{"compound": "delafossite AlAgO2", "space_group": "R-3m", "system": "carriers: holes", "method": "a model fitted to full electron-phonon transport (PBEsol, on bands fitted to HSE06's)", "remark": "not converged", "optimised power factor S²σ for hole doping (directional mean, model calibrated on full matrix elements) [μW/(cm K²)]": 60}
{"compound": "ilmenite-type KSbO3", "method": "a model fitted to full electron-phonon transport (PBEsol, on bands fitted to HSE06's)", "optimised power factor S²σ for hole doping (directional mean, model calibrated on full matrix elements) [μW/(cm K²)]": 3.7}